DFT results

r²SCAN+rVV10 gives GdTe [#225] an rms atomic displacement of gadolinium per Cartesian direction at 298 K of 0.114 Å and an rms atomic displacement of tellurium per Cartesian direction at 298 K of 0.101 Å.
r²SCAN+rVV10 gives DyCo(CN)6·4H2O [Cmcm] an rms atomic displacement of dysprosium per Cartesian direction at 298 K of 0.091 Å, an rms atomic displacement of cobalt per Cartesian direction at 298 K of 0.090 Å, an rms atomic displacement of carbon per Cartesian direction at 298 K of 0.115 Å, an rms atomic displacement of oxygen per Cartesian direction at 298 K of 0.164 Å, an rms atomic displacement of nitrogen per Cartesian direction at 298 K of 0.149 Å and an rms atomic displacement of hydrogen per Cartesian direction at 298 K of 0.223 Å.
r2SCAN predicts that Ca2Cu2ZrS5 [C2/m] has an rms atomic displacement of calcium per Cartesian direction at 298 K of 0.127 Å, an rms atomic displacement of copper per Cartesian direction at 298 K of 0.113 Å, an rms atomic displacement of zirconium per Cartesian direction at 298 K of 0.091 Å and an rms atomic displacement of sulfur per Cartesian direction at 298 K of 0.094 Å.
r²SCAN+rVV10 gives Sn5Se7 [C2/m] an rms atomic displacement of tin per Cartesian direction at 298 K of 0.151 Å and an rms atomic displacement of selenium per Cartesian direction at 298 K of 0.138 Å.
r²SCAN+U predicts that K2Co3V2O8(OH)2 [#12] has an rms atomic displacement of potassium per Cartesian direction at 298 K of 0.122 Å, an rms atomic displacement of cobalt per Cartesian direction at 298 K of 0.084 Å, an rms atomic displacement of vanadium per Cartesian direction at 298 K of 0.077 Å, an rms atomic displacement of oxygen per Cartesian direction at 298 K of 0.098 Å and an rms atomic displacement of hydrogen per Cartesian direction at 298 K of 0.149 Å.
r2SCAN predicts that CaAl2O(BO3)2 [R-3c] has an rms atomic displacement of calcium per Cartesian direction at 298 K of 0.088 Å, an rms atomic displacement of aluminum per Cartesian direction at 298 K of 0.077 Å, an rms atomic displacement of boron per Cartesian direction at 298 K of 0.081 Å and an rms atomic displacement of oxygen per Cartesian direction at 298 K of 0.104 Å.
r²SCAN+rVV10 gives Tl2SiS3 [P-1] an rms atomic displacement of thallium per Cartesian direction at 298 K of 0.187 Å, an rms atomic displacement of silicon per Cartesian direction at 298 K of 0.134 Å and an rms atomic displacement of sulfur per Cartesian direction at 298 K of 0.156 Å.
r²SCAN+rVV10 gives CuBe2GaTe4 [#121] an rms atomic displacement of copper per Cartesian direction at 298 K of 0.111 Å, an rms atomic displacement of beryllium per Cartesian direction at 298 K of 0.108 Å, an rms atomic displacement of gallium per Cartesian direction at 298 K of 0.097 Å and an rms atomic displacement of tellurium per Cartesian direction at 298 K of 0.090 Å.
r2SCAN predicts that NiGe2 [#64] has an rms atomic displacement of nickel per Cartesian direction at 298 K of 0.085 Å and an rms atomic displacement of germanium per Cartesian direction at 298 K of 0.083 Å.
r²SCAN+rVV10 gives KErTe2 [#166] an rms atomic displacement of potassium per Cartesian direction at 298 K of 0.137 Å, an rms atomic displacement of erbium per Cartesian direction at 298 K of 0.104 Å and an rms atomic displacement of tellurium per Cartesian direction at 298 K of 0.104 Å.
r²SCAN+U predicts that columbite-type NiV2O6 [Pbcn] has an rms atomic displacement of nickel per Cartesian direction at 298 K of 0.068 Å, an rms atomic displacement of vanadium per Cartesian direction at 298 K of 0.062 Å and an rms atomic displacement of oxygen per Cartesian direction at 298 K of 0.074 Å.
r2SCAN gives Ti2Ni2Sn [P42/mnm] an rms atomic displacement of titanium per Cartesian direction at 298 K of 0.073 Å, an rms atomic displacement of nickel per Cartesian direction at 298 K of 0.072 Å and an rms atomic displacement of tin per Cartesian direction at 298 K of 0.069 Å.